Calculated properties

r2SCAN + SOC predicts that Ni12CuGe3 in P4/mmm has a magnetic hardness parameter of 1.48, an upper limit of the energy product of 10 kJ/m³ and a spin magnetization of 0.22 T.